r²SCAN+rVV10 gives monoclinic YSb$_{3}$S$_{6}$ (P2$_{1}$/m) (T = 300 K) a median phonon mean free path for heat conduction of 25 nm, a median heat-carrier speed of 2.1 km/s and a median phonon scattering time for heat-carrying modes of 12 ps. r²SCAN+rVV10 gives orthorhombic ZnGaSnSb$_{3}$ (Imm2) (T = 600 K) a median phonon mean free path for heat conduction of 64 nm, a median heat-carrier speed of 2.0 km/s and a median phonon scattering time for heat-carrying modes of 33 ps. DFT-r2SCAN predicts that orthorhombic Na$_{2}$PbO$_{2}$ (Pbcn) (T = 300 K) has a median phonon mean free path for heat conduction of 16 nm, a median heat-carrier speed of 1.6 km/s and a median phonon scattering time for heat-carrying modes of 7.6 ps. r²SCAN+rVV10 gives orthorhombic BaAl$_{2}$Te$_{2}$Se$_{2}$ (Cccm) (T = 600 K) a median phonon mean free path for heat conduction of 7.2 nm, a median heat-carrier speed of 1.5 km/s and a median phonon scattering time for heat-carrying modes of 4.2 ps. r²SCAN+rVV10 gives rhombohedral CrSe$_{2}$ (R3m) (T = 300 K) a median phonon mean free path for heat conduction of 92 nm, a median heat-carrier speed of 2.6 km/s and a median phonon scattering time for heat-carrying modes of 28 ps. r²SCAN+rVV10 gives orthorhombic SrCaMgBi$_{2}$ (Cmc2$_{1}$) (T = 300 K) a median phonon mean free path for heat conduction of 30 nm, a median heat-carrier speed of 1.8 km/s and a median phonon scattering time for heat-carrying modes of 16 ps. r²SCAN+U predicts that K2NiF4-type SrLaCoO$_{4}$ (I4mm) (T = 300 K) has a median phonon mean free path for heat conduction of 44 nm, a median heat-carrier speed of 3.4 km/s and a median phonon scattering time for heat-carrying modes of 9.9 ps.